- monoclinic VSb3(PO4)4 in Pm, No. 6: r2SCAN+U field gradient Vzz (V) 8.02 ×10²¹ V/m², field gradient's asymmetry (V) 0.21, quadrupole coupling size (V) 10.1 MHz, highest NQR line (V) 2.15 MHz
- orthorhombic HfNi2Pt in Cmcm, No. 63: r²SCAN field gradient Vzz (Hf) -6.25 ×10²¹ V/m², quadrupole coupling size (Hf) 509 MHz, highest NQR line (Hf) 109 MHz, field gradient Vzz (Ni) 2.95 ×10²¹ V/m², field gradient's asymmetry (Ni) 0.71
- KTlCaBr6 in P-31c: r2SCAN+rVV10 field gradient Vzz (Ca) 0.29 ×10²¹ V/m², field gradient's asymmetry (Ca) 0.00, quadrupole coupling size (Ca) 0.285 MHz, highest NQR line (Ca) 0.061 MHz, field gradient Vzz (Br) 26.3 ×10²¹ V/m², field gradient's asymmetry (Br) 0.42
- Mg(HSO4)2 in P21/c: r²SCAN field gradient Vzz (Mg) 0.55 ×10²¹ V/m², field gradient's asymmetry (Mg) 0.13, quadrupole coupling size (Mg) 2.65 MHz, highest NQR line (Mg) 0.793 MHz, field gradient Vzz (H) 3.17 ×10²¹ V/m², field gradient's asymmetry (H) 0.16